DFT results

r²SCAN gives ScPd7Sb2 (space group I4/mmm) an absorption of a small sphere in water (400 to 700 nm) of 14 μm²/μm³ and an absorption of a small sphere in water (700 to 1350 nm) of 4.6 μm²/μm³.